First-principles data

We ran TASK on HfIrSi [P-62m] (on the lattice of TiIrSi) and found that its average DOS within approximately ±0.2 eV of the Fermi level is 0.353 states/eV per atom.
We ran PBEsol on Zr2Ti2MoC4 [Cm] and found that its average DOS within approximately ±0.2 eV of the Fermi level is 0.448 states/eV per atom.
We ran LDA on Fe2CrCSn [P4/mmm] (+3% uniaxial strain along [001]) and found that its average DOS within approximately ±0.2 eV of the Fermi level is 0.857 states/eV per atom, its spin polarisation near the Fermi level is -44.86 % and its maximum site-projected spin moment is 1.949 μB.
We ran LDA (VWN) on TaS2 [P42/mnm] and found that its average DOS within approximately ±0.2 eV of the Fermi level is 0.464 states/eV per atom.
We ran r2SCAN on CoNiAg [Imm2] (on the lattice of CoNiCu) and found that its average DOS within approximately ±0.2 eV of the Fermi level is 0.878 states/eV per atom, its mean Fermi velocity ⟨vF⟩ is 3.179 10⁵ m/s, its spin polarisation near the Fermi level is -72.12 % and its maximum site-projected spin moment is 1.886 μB.
When TiV2C2 [Immm] is calculated with HSE06, the average DOS within approximately ±0.2 eV of the Fermi level is 0.272 states/eV per atom, the VRH shear modulus G is 157.3 GPa, the Young's modulus (Voigt–Reuss–Hill average) is 382.9 GPa, the Hill-averaged Poisson ratio is 0.217, the longitudinal wave speed cL in a polycrystal is 9.029 km/s and the vt (polycrystal) is 5.428 km/s.
When TaCoGe [P4/nmm] (-0.75% uniaxial strain along [001]) is calculated with PBEsol, the average DOS within approximately ±0.2 eV of the Fermi level is 0.419 states/eV per atom, the strain energy Es is 0.784 meV per atom and the uniaxial stress (tension positive) is -2.313 GPa.
We ran r2SCAN on Au6ZnGa [Cmmm] (+0.75% shear strain between [010] and [100]) and found that its average DOS within approximately ±0.2 eV of the Fermi level is 0.276 states/eV per atom, its strain energy Es is 0.103 meV per atom and its shear stress component is 0.251 GPa.
We ran r2SCAN on Ag4Zn2InGa [Cmmm] (-0.75% uniaxial strain along [001]) and found that its average DOS within approximately ±0.2 eV of the Fermi level is 0.276 states/eV per atom, its strain energy Es is 0.229 meV per atom and its uniaxial stress (tension positive) is -0.471 GPa.
We ran HSE06 on CrB4 [Immm] (-1.6% biaxial strain in the (001) plane) and found that its average DOS within approximately ±0.2 eV of the Fermi level is 0.055 states/eV per atom, its strain energy Es is 8.461 meV per atom and its average in-plane stress (tensile positive) is -12.23 GPa.
We ran r²SCAN+rVV10 on Pd2NiAu [R-3m] and found that its average DOS within approximately ±0.2 eV of the Fermi level is 0.564 states/eV per atom, its mean Fermi velocity ⟨vF⟩ is 5.308 10⁵ m/s, its spin polarisation near the Fermi level is -48.71 % and its maximum site-projected spin moment is 1.160 μB.
We ran WC on MgNb2Ru3 [P4/mmm] (remark: doubtful: the average over energy may be far from the value at the Fermi level itself, and can even change the other way) and found that its average DOS within approximately ±0.2 eV of the Fermi level is 0.445 states/eV per atom.
When Y2Ni2Ga3 [C2/m] is calculated with r2SCAN, the average DOS within approximately ±0.2 eV of the Fermi level is 0.683 states/eV per atom.
When Pd2Si3 [P63/mmc] (on the lattice of Ni2Si3) is calculated with PBEsol, the average DOS within approximately ±0.2 eV of the Fermi level is 0.216 states/eV per atom.
When K2TiN2 [P-3m1] (-2.4% biaxial strain in the (0001) plane) is calculated with HSE06, the average DOS within approximately ±0.2 eV of the Fermi level is 0.384 states/eV per atom, the strain energy Es is 13.71 meV per atom and the average in-plane stress (tensile positive) is -5.042 GPa.
When Hf2Fe2In [P4/mbm] is calculated with r2SCAN, the average DOS within approximately ±0.2 eV of the Fermi level is 0.623 states/eV per atom, the spin polarisation near the Fermi level is -6.00 % and the maximum site-projected spin moment is 2.226 μB.
When Ru3PtAl4 [Pmmm] is calculated with r2SCAN, the average DOS within approximately ±0.2 eV of the Fermi level is 0.494 states/eV per atom.
We ran LDA on PtCd3 [Pmmm] (on the lattice of PtAu3) and found that its average DOS within approximately ±0.2 eV of the Fermi level is 0.272 states/eV per atom and its mean Fermi velocity ⟨vF⟩ is 10.69 10⁵ m/s.
We ran PBEsol on Mn2Cu3 [I4/mmm] (remark: not the ground state) and found that its average DOS within approximately ±0.2 eV of the Fermi level is 0.632 states/eV per atom, its spin polarisation near the Fermi level is -42.70 % and its maximum site-projected spin moment is 3.446 μB.
We ran LDA on VWCN [P3m1] and found that its average DOS within approximately ±0.2 eV of the Fermi level is 0.552 states/eV per atom.
We ran PBEsol on Al4NAsSb2 [P3m1] and found that its average DOS within approximately ±0.2 eV of the Fermi level is 0.183 states/eV per atom.
We ran PBEsol on InGaSe3 [P63/mmc] (on the lattice of InGaS3) and found that its average DOS within approximately ±0.2 eV of the Fermi level is 0.044 states/eV per atom.
We ran vdW-DF-C09 on NiCu4Ag2In2 [C2/m] (on the lattice of AuCu4Ag2In2) and found that its average DOS within approximately ±0.2 eV of the Fermi level is 0.398 states/eV per atom.
We ran r²SCAN+rVV10 on Hf2CrIn [P4/mmm] (+2.4% uniaxial strain along [100], other dimensions held) and found that its average DOS within approximately ±0.2 eV of the Fermi level is 0.612 states/eV per atom, its mean Fermi velocity ⟨vF⟩ is 3.368 10⁵ m/s, its strain energy Es is 7.201 meV per atom and its uniaxial stress (tension positive) is 4.928 GPa.
We ran r2SCAN on Rh2CoPb [I4/mmm] (remark: doubtful: it relaxed to a cell whose proportions differ from the given one's by over 8%) and found that its average DOS within approximately ±0.2 eV of the Fermi level is 0.362 states/eV per atom, its mean Fermi velocity ⟨vF⟩ is 5.993 10⁵ m/s, its spin polarisation near the Fermi level is -9.82 %, its VRH shear modulus G is 44.51 GPa, its Young's modulus (Voigt–Reuss–Hill average) is 123.1 GPa and its elastic stiffness coefficient c11 is 223.6 GPa.
We ran r2SCAN on the Pt4Sn (101) surface [I4/m] (10.2 Å film) and found that its average DOS within approximately ±0.2 eV of the Fermi level is 0.818 states/eV per atom.
We ran r2SCAN on Mo3W3Pt2 [R32] (remark: doubtful) and found that its average DOS within approximately ±0.2 eV of the Fermi level is 0.956 states/eV per atom.
When Ti5CN4 [I4/mmm] is calculated with r²SCAN+rVV10, the average DOS within approximately ±0.2 eV of the Fermi level is 0.373 states/eV per atom.
We ran HSE12s on Ti2WP2 [P4/mbm] (on the lattice of Ti2WB2) and found that its average DOS within approximately ±0.2 eV of the Fermi level is 0.373 states/eV per atom.
When Fe3Ni2 [P4/mmm] (+1.6% uniaxial strain along [100]) is calculated with r2SCAN, the average DOS within approximately ±0.2 eV of the Fermi level is 0.662 states/eV per atom, the spin polarisation near the Fermi level is -60.42 %, the maximum site-projected spin moment is 2.963 μB, the strain energy Es is 2.094 meV per atom and the uniaxial stress (tension positive) is 3.264 GPa. As measured, unstrained Fe0.6Ni0.4 (alloy, Fm-3m) has an ordered moment of 2.44 μB (polycrystal, for Fe, 298 K, disordered, neutron scattering).
We ran r²SCAN+SOC on Sc2Co3Ga [R-3m] (at 10 GPa) and found that its average DOS within approximately ±0.2 eV of the Fermi level is 1.050 states/eV per atom.
We ran BEEF-vdW on Pt2Te [P63/mmc] (+4.5% uniaxial strain along [1-100]) and found that its average DOS within approximately ±0.2 eV of the Fermi level is 0.511 states/eV per atom.